With r2SCAN+U, we obtain for MgMnO2 (space group R-3m) a unit cell volume (hexagonal axes) of 121.7 Å³, a number of formula units Z of 3 and a volume per atom of 10.14 Å³.
With rev-vdW-DF2, we obtain for monoclinic hafnium(IV) oxide (space group P2<sub>1</sub>/c, monoclinic) a unit cell volume (Z = 4) of 139.1 Å³ and a volume per atom of 11.59 Å³.
With r2SCAN, we obtain for tetragonal barium dioxide (space group I4/mmm, tetragonal) a unit cell volume (Z = 2) of 99.66 Å³ and a volume per atom of 16.61 Å³.
With r2SCAN, we obtain for RbMoO3F (space group Cm) a unit cell volume (Z = 2) of 194.8 Å³ and a volume per atom of 16.23 Å³.
With PBEsol, we obtain for Zn<sub>5</sub>Pb (space group R32, rhombohedral) a unit cell volume (hexagonal axes, Z = 3) of 329.0 Å³.
Calculations on CaAgPtGe2 (space group I-4m2) with PBEsol yield a unit cell volume of 191.7 Å³ and a number of atoms in the cell of 10.
Calculations on HfTiRuFe (space group P4mm, tetragonal) with PBEsol yield a unit cell volume of 57.90 Å³ and a number of atoms in the cell of 4.
With r2SCAN+rVV10, we obtain for Y<sub>2</sub>ScNiCu<sub>2</sub>Al<sub>3</sub> (space group Amm2, orthorhombic) a unit cell volume of 320.8 Å³ and a number of atoms in the cell of 18.
With rev-vdW-DF2, we obtain for PbBi2TeSe3 (space group P2/m) a unit cell volume (Z = 2) of 427.9 Å³.
With non-SCC DFTB (tight binding), we obtain for 3C-carborundum a unit cell volume of 84.27 Å³ and a number of atoms in the cell of 8.
Calculations on Zr<sub>4</sub>BN<sub>3</sub> (space group Pm-3m, cubic) with r2SCAN yield a unit cell volume of 101.0 Å³, a number of atoms in the cell of 8 and a volume per atom of 12.62 Å³.
With r2SCAN, we obtain for MnFeAl<sub>2</sub> (space group Pmmm, orthorhombic) a unit cell volume of 52.96 Å³ and a number of formula units Z of 1.
With MACE-MPA-0 (machine-learned potential), we obtain for MgSn5O6 (space group P3m1) (remark: doubtful: it relaxed to a cell whose proportions differ from the given one's by over 8%) a unit cell volume (Z = 1) of 278.5 Å³.
Calculations on Cs<sub>3</sub>RbPd<sub>2</sub>Te<sub>4</sub> (space group C2, monoclinic) with vdW-DF3-opt2 yield a unit cell volume (20 atoms) of 741.6 Å³.
Calculations on Al6N2P2SbAs (space group P1) with HSE06 yield a unit cell volume of 213.8 Å³ and a number of formula units Z of 1.
Calculations on Cd<sub>2</sub>HgZnTe<sub>4</sub> (space group P1, triclinic) with PET-OMat-S+D3(BJ) (machine-learned potential) yield a unit cell volume of 264.6 Å³, a number of atoms in the cell of 8 and a volume per atom of 33.08 Å³.
Calculations on Cu₂ZnB₂S₅ (space group #1) with HSEsol yield a unit cell volume (Z = 1) of 148.2 Å³.
Calculations on TiSn<sub>3</sub>O<sub>8</sub> (space group Immm, orthorhombic) with rigid-ion Morse (force field) yield a unit cell volume (24 atoms) of 278.2 Å³ and a volume per atom of 11.59 Å³.
Calculations on Na2Mg3Pb2 (space group Ibam) with r2SCAN yield a unit cell volume (Z = 4) of 719.6 Å³.
With PET-OMat-S (machine-learned potential), we obtain for Nb<sub>3</sub>Al<sub>3</sub>C<sub>5</sub> (space group P6<sub>3</sub>/mmc, hexagonal) a unit cell volume (22 atoms) of 251.1 Å³.
With rev-vdW-DF2, we obtain for BiSb<sub>7</sub>O<sub>12</sub> (space group P1, triclinic) a unit cell volume (20 atoms) of 321.3 Å³.
With PET-OMat-S (machine-learned potential), we obtain for LiFeSn<sub>2</sub>O<sub>6</sub> (space group C2/c, monoclinic) (remark: not the ground state) a unit cell volume (40 atoms) of 503.7 Å³.
With MS2, we obtain for graphite (carbon) (space group P6<sub>3</sub>/mmc, hexagonal) a unit cell volume of 37.48 Å³, a number of atoms in the cell of 4 and a volume per atom of 9.370 Å³.
With PBE, we obtain for Tl<sub>2</sub>TeBr<sub>6</sub> (space group Fm-3m, cubic) a unit cell volume (36 atoms) of 1291 Å³.